Task: estimate the r2SCAN+U shifted to the HSE06 gap result for cubic SnNiRb2F6 [Fm-3m].
Answer: threshold energy for direct absorption of 10 per micrometer 4.70 eV, direct-transition absorption coefficient α(589 nm) 0.00 per μm and ideal solar conversion efficiency of a 0.5 micron thick PV cell without phonon-assisted absorption 0.0 %

Task: estimate the r2SCAN+rVV10 shifted to the HSE06 gap result for monoclinic Cm4Po3S4 [C2/m].
Answer: threshold energy for direct absorption of 10 per micrometer 1.83 eV and ideal solar conversion efficiency of a 0.5 micron thick PV cell without phonon-assisted absorption 28.7 %

Task: estimate the r2SCAN+rVV10 shifted to the HSE06 gap result for cubic ScKRb2I6 [Fm-3m].
Answer: threshold energy for direct absorption of 10 per micrometer 3.93 eV, direct-transition absorption coefficient α(589 nm) 0.00 per μm and ideal solar conversion efficiency of a 0.5 micron thick PV cell without phonon-assisted absorption 0.6 %

Task: estimate the r2SCAN shifted to the HSE06 gap result for cubic NbPa3K4O12 [Im-3m].
Answer: threshold energy for direct absorption of 10 per micrometer 5.29 eV, direct-transition absorption coefficient α(589 nm) 0.00 per μm and ideal solar conversion efficiency of a 0.5 micron thick PV cell without phonon-assisted absorption 0.0 %

Task: estimate the r2SCAN+U shifted to the HSE06 gap result for cubic Cr4CoMgO8 [F-43m].
Answer: threshold energy for direct absorption of 10 per micrometer 4.76 eV, direct-transition absorption coefficient α(589 nm) 0.00 per μm and ideal solar conversion efficiency of a 0.5 micron thick PV cell without phonon-assisted absorption 0.0 %

Q: What does r2SCAN shifted to the HSE06 gap give for cubic Mg31CuO32 [Pm-3m]?
A: The threshold energy for direct absorption of 10 per micrometer is 8.42 eV, the direct-transition absorption coefficient α(589 nm) is 0.00 per μm and the ideal solar conversion efficiency of a 0.5 micron thick PV cell without phonon-assisted absorption is 0.1 %.

Task: estimate the r2SCAN shifted to the HSE06 gap result for triclinic PtLi5O4 [P-1].
Answer: threshold energy for direct absorption of 10 per micrometer 1.69 eV and ideal solar conversion efficiency of a 0.5 micron thick PV cell without phonon-assisted absorption 28.8 %

Q: What does r2SCAN shifted to the HSE06 gap with spin–orbit coupling give for cubic ordered Rb0.25Na0.75PaO3 [Im-3]?
A: The threshold energy for direct absorption of 10 per micrometer is 5.67 eV, the direct-transition absorption coefficient α(589 nm) is 0.00 per μm and the ideal solar conversion efficiency of a 0.5 micron thick PV cell without phonon-assisted absorption is 0.0 %.

Task: estimate the r2SCAN+rVV10 shifted to the HSE06 gap result for cubic rubidium astatide (RbAt) [Fm-3m].
Answer: threshold energy for direct absorption of 10 per micrometer 4.81 eV, direct-transition absorption coefficient α(589 nm) 0.00 per μm and ideal solar conversion efficiency of a 0.5 micron thick PV cell without phonon-assisted absorption 0.0 %

Task: estimate the r2SCAN shifted to the HSE06 gap result for K2NaYF6 [Fm-3m].
Answer: threshold energy for direct absorption of 10 per micrometer 9.61 eV, direct-transition absorption coefficient α(589 nm) 0.00 per μm and ideal solar conversion efficiency of a 0.5 micron thick PV cell without phonon-assisted absorption 0.0 %

Task: estimate the r2SCAN shifted to the HSE06 gap with spin–orbit coupling result for trigonal PtCs2C2 [P-3m1].
Answer: threshold energy for direct absorption of 10 per micrometer 1.85 eV and ideal solar conversion efficiency of a 0.5 micron thick PV cell without phonon-assisted absorption 26.9 %

Task: estimate the r2SCAN shifted to the HSE06 gap result for Al2Cd3Si3O12 garnet.
Answer: threshold energy for direct absorption of 10 per micrometer 6.33 eV, direct-transition absorption coefficient α(589 nm) 0.00 per μm and ideal solar conversion efficiency of a 0.5 micron thick PV cell without phonon-assisted absorption 0.0 %